Calculated properties

r2SCAN+rVV10 gives Cl7 Nb3 Po1 (P6₃mc) a volume of the unit cell (22 atoms) of 560.6 Å³.
r²SCAN gives Au1 Mn2 Zr3 (P4/mmm) a volume of the unit cell (6 atoms) of 104.3 Å³ and a volume per atom of 17.39 Å³.
r²SCAN predicts that anatase iridium oxide (I4₁/amd) has a cell volume V of 147.1 Å³, a number of formula units Z of 4 and a volume per atom of 12.26 Å³.
SevenNet-0+D3(BJ) (machine-learned potential) predicts that Li2 O11 V4 (C2/m) has a conventional cell volume of 384.8 Å³, a number of formula units Z of 2 and a volume per atom of 11.32 Å³.
r²SCAN predicts that Sc1 Si2 Th2 (P4/mbm) has a conventional cell volume of 239.0 Å³ and a number of atoms in the cell of 10.
GGA-PBEsol predicts that Zn4HfSiO8 (I-4) has a conventional cell volume of 346.0 Å³ and a number of formula units Z of 2.
WC predicts that full-Heusler LiPd₂Ge has a unit cell volume (16 atoms) of 218.5 Å³.
MACE-MPA-0 (machine-learned potential) gives In2 La1 Rh1 (Cmcm) a unit cell volume of 379.2 Å³ and a number of atoms in the cell of 16.
rev-vdW-DF2 gives Ag2 Se3 Sn1 (Imm2) a unit cell volume of 345.7 Å³ and a number of atoms in the cell of 12.
r²SCAN gives Co3 Gd2 Ge5 (C2/c) a unit cell volume of 650.8 Å³ and a number of atoms in the cell of 40.
r²SCAN predicts that L12 Ni3Co (Pm-3m) has a conventional cell volume (4 atoms) of 42.45 Å³.
r2SCAN+rVV10 gives monoclinic gallium(III) sulfide (Cc) a unit-cell volume of 428.6 Å³ and a number of atoms in the cell of 20.
r²SCAN gives Fe3 Hf1 Ta2 (P4/mmm) a conventional cell volume (6 atoms) of 88.74 Å³.
r2SCAN+rVV10 predicts that Br6 Ce1 Na1 Rb2 (Fm3̄m) has a volume of the unit cell (Z = 4) of 1464 Å³.
r2SCAN+D3(BJ) predicts that Cu2 Se4 V1 (P4̄2m) has a cell volume (7 atoms) of 160.2 Å³.
SCAN predicts that Ba2GaSbO6 (Fm-3m) has a conventional cell volume (Z = 4) of 522.0 Å³ and a volume per atom of 13.05 Å³.